DFT results

CoTcSi14N32 [P-1] by r²SCAN → cell volume (48 atoms) 360.0 Å³, volume per atom 7.500 Å³
Cd$_{4}$HgS$_{5}$ [I-4m2, tetragonal] by LDA → cell volume V 484.7 Å³, number of formula units Z 2
Cu$_{4}$Ni [I4/mmm, tetragonal] by r²SCAN → unit cell volume (10 atoms) 111.9 Å³
Ru$_{7}$B$_{3}$ [P6$_{3}$mc, hexagonal] by r²SCAN → unit cell volume 226.8 Å³, number of atoms in the cell 20, volume per atom 11.34 Å³
α-eucryptite (LiAlSiO$_{4}$) by HSE06 → volume of the unit cell (hexagonal axes, 126 atoms) 1419 Å³
Ca2Pt3Zn [R-3m] by r²SCAN → unit-cell volume (hexagonal axes, Z = 3) 330.3 Å³, volume per atom 18.35 Å³
Zn2InO4 [P-1] by r2SCAN+rVV10 → unit-cell volume 713.4 Å³, number of formula units Z 8, volume per atom 12.74 Å³
Hf$_{2}$NbN [Cmmm, orthorhombic] by PBEsol → volume of the unit cell 128.3 Å³, number of formula units Z 2